Computed values

Sc₅Pd₃ [P6₃/mcm] by r2SCAN meta-GGA -> L* 78, a* coordinate in CIELAB color space 0.00, CIE 1976 b* coordinate 12, chroma in the CIE L*a*b* colour space 12